At the B3LYP level, Ba3Zr2O7 in I4/mmm shows a static dielectric constant of 41.6. According to HSE06 + SOC, electrons in the conduction band of LiRh2Si2 in P4/mbm has a Seebeck coefficient at 900 K (doping 1e+18 per cm³) of 3 μV/K, a Seebeck coefficient at 900 K (doping 1e+19 per cm³) of 3 μV/K, a Seebeck coefficient at 900 K (doping 1e+20 per cm³) of 2 μV/K and a Seebeck coefficient at 900 K (doping 1e+21 per cm³) of 0 μV/K. According to r2SCAN + SOC, tungsten(IV) telluride (WTe2) in R3m (remark: The undoped crystal's own electrons and holes change the coefficient by 10 μV/K or more up to 10¹⁹ per cm³ at 900 K, and the second set's often at heavier doping and lower temperature too. Those values hang on the gap, and on giving electrons and holes the same relaxation time. r2SCAN usually makes a gap too narrow. HSE06 gives these bands a gap of 0.96 eV) has a undoped conductivity over relaxation time (600 K) of 0.0058 ×10¹⁸ per Ω m s and a undoped conductivity over relaxation time (900 K) of 0.13 ×10¹⁸ per Ω m s. According to r2SCAN with HSE06 band edges, the point defect Li(Sr) in Sr3Ga4O9 in P-1 (site 2i at 0.06 0.05 0.19) has a transition level above valence band (0/-1) of 1.74 eV and a transition level below conduction band (0/-1) of 2.90 eV. At the r2SCAN level, Nb4Rh in Fmmm shows a formation energy of -0.15 eV per atom. According to r2SCAN + SOC, wurtz-stannite Li2CdSiS4 has a valence spin splitting of 0.00 meV and a conduction spin splitting of 0.00 meV. At the HSE06 level, TiTa4 in R-3m (remark: doubtful: it includes the strain energy of another functional's geometry) shows a formation energy of 0.06 eV per atom. At the r2SCAN level, Ba4AgBi3O12 in Im-3m shows a permittivity at 633 nm (ε1) of 4.3 and a permittivity at 633 nm (ε2) of 3.1. According to HSE06+D3, niobium(V) fluoride (NbF5) in C2/m has a formation energy of -3.15 eV per atom. Experimentally, it has a formation enthalpy of -1810 kJ/mol (298 K). At the DD-RSH-CAM level, the point defect Zr(Y) in YZn3N3 in P63/mmc shows a transition level above valence band (+1/0) of 2.06 eV and a transition level below conduction band (+1/0) of 0.00 eV. At the r2SCAN+rVV10 level, LaMgGeBr in R-3m shows a hole mass (in the ab plane) of 1.6 m_e and a hole mass (along c) of 16 m_e. According to r2SCAN, Sb-121 Mossbauer data on Sr3FeSb2O9 in C2/m has an isomer shift against InSb (Sb) of 7.15 mm/s, a quadrupole coupling (Sb) of -1.26 mm/s, a field gradient Vzz (Sb) of 2.87 ×10²¹ V/m² and a field gradient's asymmetry (Sb) of 0.57. According to MS-B86bl, the point defect Ni(Nb)[0] in Nb2Ni3Si in R-3m (24-atom cell) has a density of states within about 0.4 eV of the Fermi level of 0.971 states/eV per atom. At the RPA+ on r2SCAN's orbitals level, interstitial N diffusion in zincblende zinc monosulfide (singly positive, unpaired electrons: 2) (remark: If the spin changes on the way, to 0 unpaired electrons, the barrier in r2SCAN could be as low as 1.32 eV; If the spin changes on the way, to 0 unpaired electrons, the barrier in HSE06 could be as low as 1.35 eV; In r2SCAN, in the smaller cell, this record's own spin lies at only 1.59 eV at the highest saddle of the path with 0 unpaired electrons; this method missed its lab check) shows a migration barrier (in all three dimensions) of 1.94 eV. At the r2SCAN level, La2IrAu3Ge4 in P4mm shows a volume of 20.4 Å³ per atom. According to PBEsol+DMFT, TaNbVWTe8 in Cm (+4.5% biaxial strain in the (100) plane) has a largest lasting moment of a d shell in the paramagnet of 1.350 μB, a largest instantaneous moment of a d shell of 2.247 μB and a mass enhancement of the quasiparticles of 1.768.